Compound & Space group & Case & Method & Mean strain normal to the load axis [%] \\
\hline
3R-copper(I) gallium oxide & - & +0.75% strain applied along the [11-20] axis & HSE06 & -0.165 \\
CdBi2S4 & #166 & +1.5% strain applied along the [1-100] axis & HSE06+D3 & -0.476 \\